Simulation summary

[DFT (r2SCAN)] LuGe (Cmcm): volume of the conventional unit cell = 167.6 Å³, number of atoms in the cell = 8, volume per atom = 20.96 Å³
[r2SCAN+D4] CPNBr2 (P21): volume of the conventional unit cell = 259.2 Å³, number of formula units Z = 2
[hybrid DFT (HSE06)] hafnium phosphide (Hf7P3) (No. 186): volume of the conventional unit cell (Z = 2) = 373.0 Å³, volume per atom = 18.65 Å³
[DFT (LDA)] Ge2 Nb1 Si2 Ta1 (No. 38): volume of the conventional unit cell = 180.9 Å³, number of atoms in the cell = 12
[r2SCAN+rVV10] Zr-Zn-In compound Zr2ZnIn3 (No. 119): volume of the conventional unit cell (24 atoms) = 494.2 Å³
[DFT (r2SCAN)] zinc beryllium oxide (ZnBeO2) (No. 33): volume of the conventional unit cell (Z = 4) = 144.6 Å³
[PBE0] Ba2CuTeO6 (C2/m): volume of the conventional unit cell (Z = 4) = 568.8 Å³
[DFT (r2SCAN)] Au-Cu-Sn compound AuCu3Sn4 (No. 12): volume of the conventional unit cell (Z = 2) = 315.5 Å³
[PET-OMat-S (machine-learned potential)] Br1 Cl3 O1 Rb1 V1 (No. 1) (remark: doubtful: it relaxed to a cell whose proportions differ from the given one's by over 8%): volume of the conventional unit cell = 222.0 Å³, number of formula units Z = 1
[DFT (r2SCAN)] iron cobalt germanide (Fe2CoGe) (No. 216): volume of the conventional unit cell (16 atoms) = 184.3 Å³
[PET-MAD-S 1.6 (machine-learned potential)] Ru3RhPt2 (P3m1): volume of the conventional unit cell = 85.32 Å³, number of formula units Z = 1
[DFT (r2SCAN)] yttrium hafnium oxide (Y2HfO5) (No. 62): volume of the conventional unit cell (Z = 4) = 453.8 Å³
[r2SCAN+D4] I2 Si2 Te3 (No. 12): volume of the conventional unit cell (28 atoms) = 1096 Å³
[DFT (LDA)] Pt-Cu compound PtCu3 (No. 65): volume of the conventional unit cell = 97.02 Å³, number of atoms in the cell = 8, volume per atom = 12.13 Å³
[r2SCAN0] weissbergite (thallium antimony disulfide) (No. 2): volume of the conventional unit cell (16 atoms) = 448.8 Å³
[DFT (r2SCAN)] yttrium rhodium silicide (Y3RhSi3) (No. 62): volume of the conventional unit cell = 558.3 Å³, number of atoms in the cell = 28